Computed values

Crystal & Symmetry & Theory & Result \\
\hline
Na₂CeMnSe₄ (sodium cerium manganese selenide) & P2/m, no. 10 & r2SCAN shifted to the HSE06 gap & calculated onset above band gap 0.21 eV; onset of direct absorption at 10 per μm 1.69 eV; direct absorption at 589 nm 14 per μm; efficiency of an ideal solar cell 0.5 μm thick by direct absorption 28.4 % \\
Zr2MnNi2 & Immm & r²SCAN & mean Bader charge (Zr) 1.37 e; mean Bader charge (Mn) -0.04 e; mean Bader charge (Ni) -1.36 e \\
Cs₂AlCl₅ (cesium aluminum chloride) & P2₁/c, no. 14 & r2SCAN+rVV10 & energy above hull 28 meV/atom; cohesive energy 3.65 eV/atom; density 2.93 g/cm³ \\
MnIrPd6 & Fm-3m & r2SCAN + spin-orbit coupling & orbital moments (spins along c, Pd) 0.006 μB; orbital moments (spins along a, Pd) -0.002 μB \\